Formula, Space group, Method, Result
trigonal V2W, P-3m1, r²SCAN, ρλ figure of merit along the worst transport axis 6.47 ×10⁻¹⁶ Ω m²; transport spin polarization Pt 8 %
orthorhombic La2Ga2Ge, Cmcm, r²SCAN, ρλ figure of merit along the worst transport axis 225 ×10⁻¹⁶ Ω m²
hexagonal FePd3, P63/mmc, r²SCAN, ρλ figure of merit along the worst transport axis 17.3 ×10⁻¹⁶ Ω m²; transport spin polarization Pt 67 %
tetragonal LaMnRhP2, I-4m2, r²SCAN, ρλ figure of merit along the worst transport axis 41.5 ×10⁻¹⁶ Ω m²